{"formula": "Mg4RuIn8Sn3As16", "sg": "I-4m2", "xc": "HSEsol", "net moment [μB/formula unit]": 0.00}
{"formula": "MnPd4Ni3", "sg": "I4/mmm", "xc": "PBEsol", "remark": "another spin order may be lower", "total spin moment [μB/formula unit]": 7.06}
{"formula": "HfZrPtCo", "sg": "F-43m", "xc": "WC", "remark": "another spin order may be lower", "magnetic moment [μB/formula unit]": 0.76}
{"formula": "CsBiRe2O9", "sg": "P-1", "xc": "r2SCAN", "net moment [μB/formula unit]": 0.00}
{"formula": "HfZrFe7", "sg": "Cm", "xc": "r2SCAN", "remark": "another spin order may be lower", "net magnetic moment [μB per formula unit]": 14.99}
{"formula": "In3AlN4H2Cl2", "sg": "P2_1/m", "xc": "HSE06+D3", "net magnetic moment per formula unit [μB]": 0.00}
{"formula": "Heusler Ni2HfAl", "sg": "Fm-3m", "xc": "r2SCAN", "magnetic moment [μB/formula unit]": 0.00}
{"formula": "ThPtGe", "sg": "P6_3mc", "xc": "PBEsol", "total spin moment per formula unit [μB]": 0.00}
{"formula": "Nd2Ni5Rh5", "sg": "Pmmm", "xc": "r2SCAN", "remark": "4f moments left out; the magnetic order is undecided", "magnetic moment [μB/formula unit]": 0.00}
{"formula": "wurtz-stannite Li2CdGeO4", "xc": "r2SCAN", "magnetic moment [μB per formula unit]": 0.00}
{"formula": "magnesium ditelluride", "sg": "Pnnm", "xc": "r2SCAN+rVV10", "net moment per formula unit [μB]": 0.00}
{"formula": "TiTa2O7", "sg": "P6_3/mmc", "xc": "r2SCAN+rVV10", "total magnetic moment per formula unit [μB]": 0.00}